First-principles data

r2SCAN predicts that CsIrF6 (space group No. 148) has a nearest-neighbour Ir–F distance of 1.89 Å and a nearest-neighbour Cs–F distance of 3.11 Å. r2SCAN gives Mg5Au3In (space group No. 193) a lightness (L*) of 92, an a* coordinate in CIELAB color space of -1, a b* of 4 and a chroma (C*ab) of 4. r2SCAN+rVV10 predicts that YRhBi2 (space group No. 139) has a 11 component of the elastic stiffness tensor in Voigt notation of 122 GPa, a 12 component of the elastic stiffness tensor in Voigt notation of 62.5 GPa, a 13 component of the elastic stiffness tensor in Voigt notation of 52.5 GPa, a 33 component of the elastic stiffness tensor in Voigt notation of 104 GPa, a 44 component of the elastic stiffness tensor in Voigt notation of 17.3 GPa and a 66 component of the elastic stiffness tensor in Voigt notation of 42.8 GPa. r2SCAN gives SrAg2RhF8 (space group No. 10) a Curie temperature of 92 K, a mean-field estimate of the ordering temperature of 125 K, a TCW of 125 K and a magnon energy bandwidth of 115 meV. PBEsol gives RuRh2 (space group P-3m1) a calculated band gap of 0.0 eV. r2SCAN predicts that CsRbPdF4 (space group Pmmm) has a magnitude of the Rb quadrupole coupling constant of 8.46 MHz, a highest nuclear quadrupole resonance frequency of rubidium of 4.75 MHz, a main component Vzz of the EFG tensor at F of 14.6 ×10²¹ V/m² and a fluorine electric field gradient (EFG) asymmetry parameter of 0.06. PET-OMat-S (machine-learned potential) predicts that WCuIrRh (space group I-4m2) has a softest optical mode frequency at q = 0 (negative if unstable) of 122.5 1/cm. r2SCAN gives B5N2P2As (space group No. 160) a formation energy per atom of -0.1 eV/atom. r2SCAN predicts that Cd on Cd2SeTe(001) has an interface energy E_int of 0.41 J/m^2. r2SCAN predicts that Ge(SO3)2(10-1) (space group No. 14) (top layer O, then O) has an outward shift δz of outer O atoms with respect to mid-slab of 0.01 Å. r2SCAN+rVV10 predicts that Li(100)/CoPt(101), fit 3 has a work of separation of 2.45 J/m^2, a shortest nearest-neighbour distance across the interface of 2.47 Å and a Φ(Li) − Φ(CoPt) of -2.10 eV. r2SCAN+U+rVV10 gives PbMnBr6 (space group No. 162) an E above hull of 167 meV per atom, a density of 4.64 g cm⁻³ and an E_form (SOC) of -0.667 eV/atom. r2SCAN+rVV10 shifted to the HSE06 gap predicts that Ba2PmPaS6 (space group No. 14) has a RI (long-wavelength limit) of 2.37, an ε∞ of 5.62, an optical constant n at 589 nm of 2.53, a birefringence in the long-wavelength limit of 0.016, a double refraction for 589 nm light of 0.020 and a V-number of 10. r2SCAN with HSE06 band edges gives a native O interstitial in pyrochlore lanthanum hafnate (in the growth that favours it most) (remark: further charges may be stable) a ΔEf(q = +1) with the Fermi energy at the VBM of 1.54 eV, a ΔEf(q = 0) with the Fermi energy at the VBM of 2.55 eV and a ΔEf(q = -2) with the Fermi energy at the VBM of 5.55 eV. r2SCAN gives Sc2ZrOs3Si3 (space group No. 38) a formation energy per atom of -0.9 eV/atom. r2SCAN+rVV10 predicts that Tl9CeTe6 (space group No. 87) has a cell volume per atom of 33 Å³/atom. r2SCAN+rVV10 predicts that Cs6At2Br3 (space group No. 12) has an E above hull of 62 meV per atom, a density of 3.85 g cm⁻³ and an E_form (SOC) of -1.608 eV/atom. r2SCAN gives La4Fe3IrSi4 (space group No. 115) an average Bader charge of La of 1.22 e, an average Bader charge of Fe of -0.15 e, an average Bader charge of Ir of -1.96 e and an average Bader charge of Si of -0.62 e. r2SCAN gives NbPd6Ga (space group P4/mmm) a density of states N(E) averaged over approximately EF ± 0.2 eV of 0.232 states/eV per atom. r2SCAN predicts that LaIrPd (space group Imma) has a Drude plasma energy ħΩ_p of 3.41 eV, an rms electron group velocity at EF of 3.80 ×10⁵ m/s, a ρ·λ of 16.7 ×10⁻¹⁶ Ω m², a plasma frequency along the direction where it is lowest of 3.14 eV, a largest intraband plasma frequency of 3.65 eV and a ρλ along the most favorable axis of 15.0 ×10⁻¹⁶ Ω m². r2SCAN with HSE06 band edges predicts that a F atom occupying an O lattice site in PZT 50/50 (space group No. 99) (site 1b at 0.5 0.5 0.85) (remark: further charges may be stable) has an E(0/+1) - E_VBM of 2.78 eV and an E_CBM - E(0/+1) of 0.70 eV. TM gives Cu2GeCl6 (space group No. 148) (remark: doubtful: it includes the strain energy of another functional's geometry) a formation energy per atom of -0.7 eV/atom. r2SCAN gives Mg4Zr3 (space group No. 139) an imaginary dielectric function ε2 (interband only) at 0.5 eV of 38, an imaginary dielectric function ε2 (interband only) at 0.75 eV of 45, an imaginary dielectric function ε2 (interband only) at 1 eV of 43, an imaginary dielectric function ε2 (interband only) at 1.25 eV of 35, an imaginary dielectric function ε2 (interband only) at 1.5 eV of 30 and an imaginary dielectric function ε2 (interband only) at 2 eV of 23. r2SCAN+rVV10 gives TeSe2 (space group C2) (remark: without LO-TO splitting) a highest Γ-point phonon frequency of 194 1/cm.